DFT results

Compound; Space group; Case; Functional; Remark; Result
Zr2V2GeSi; P4mm; -; r2SCAN; -; "number of electrons in occupied 4d states per Zr atom 3.1; DOS-weighted average of E − E_F over occupied Zr 4d states -1.89 eV; number of electrons in occupied 3d states per V atom 4.0; DOS-weighted average of E − E_F over occupied V 3d states -1.58 eV; number of electrons in occupied 4s states per Ge atom 1.3; DOS-weighted average of E − E_F over occupied Ge 4s states -9.16 eV"
Zn4P6N12S; I-43m; neutral zinc vacancy defect, Zn-rich; r2SCAN; -; defect formation enthalpy ΔH_f 5.89 eV
Ni11Ge2Te4; P4mm; -; r2SCAN+rVV10; -; energy cost of exfoliation per unit area (ΔE_exf) 29.8 meV/Å²
SrAg2F11; I4/mcm; -; r2SCAN shifted to the HSE06 gap; -; "refractive index perpendicular to the c axis at 589 nm 2.24; refractive index for 589 nm light polarised parallel to the c-axis 2.01"
CaGe(BO3)2; R-3; substitutional antimony on the germanium site; r2SCAN with HSE06 band edges; -; "zero-phonon line for hole capture in charge state -1 4.18 eV; Franck–Condon relaxation energy on hole trapping by the -1 charge state 1.49 eV; mean energy of the phonons coupled to hole capture by a centre of charge -1 75 meV; lower bound on the Huang–Rhys factor S for hole capture in charge state -1 19.9; emission peak energy for radiative hole capture in charge state -1 2.69 eV"
Ta2SnO6; C2/m; (110) slab, 7.1 Å film; PBEsol; -; surface ionization potential (IP) 5.73 eV
BaMg5Au2; Immm; -; r2SCAN; -; E_f -0.47 eV per atom
Ta3W2Mo; P2/m; (100) surface, 5.6 Å film; r2SCAN; -; work function Φ 3.89 eV
ZrTi2N4; Cmcm; -; r2SCAN; -; "dip position in the reflection spectrum 740 nm; dip reflectivity R_dip 32 %"
K2HoErTe4; P2/m; -; r2SCAN+rVV10 shifted to the HSE06 gap; -; "RI (long-wavelength limit) 2.50; ion-clamped dielectric constant 6.23; n(589 nm) 2.78; birefringence in the long-wavelength limit 0.170; optical anisotropy Δn (589 nm) 0.302; direct absorption onset at α = 1 μm⁻¹ 2.94 eV"
BiSc(PO4)2; P-3m1; -; r2SCAN; -; "single-crystal elastic constant C11 212 GPa; single-crystal elastic constant C12 115 GPa; single-crystal elastic constant C13 75.4 GPa; single-crystal elastic constant C33 181 GPa; single-crystal elastic constant C44 56.5 GPa; single-crystal elastic constant C14 31.5 GPa"
CaSc2TiO6; R3; -; r2SCAN; -; "energy above the hull (EAH) 74 meV atom⁻¹; cohesive energy (E_coh) 6.77 eV per atom; calculated density 3.84 g/cm³"
Ir2InSi2; I4/mmm; -; r2SCAN; -; "dip position in the reflection spectrum 580 nm; dip reflectivity R_dip 41 %"
LiTl2CuSe4; I-4; -; r2SCAN+rVV10; -; "F_vib including zero-point energy at 50 K 26 meV atom⁻¹; F_vib including zero-point energy at 100 K 19 meV atom⁻¹; F_vib including zero-point energy at 200 K -7 meV atom⁻¹; F_vib including zero-point energy at 298 K -44 meV atom⁻¹; F_vib including zero-point energy at 600 K -201 meV atom⁻¹; F_vib including zero-point energy at 1000 K -468 meV atom⁻¹"
Cs2RbCeF6; P21/c; -; HSE06; -; calculated electronic band gap 3.82 eV
HoErO2(CN2); P3m1; -; HSE06; 4f levels left out; calculated minimum direct band gap 5.22 eV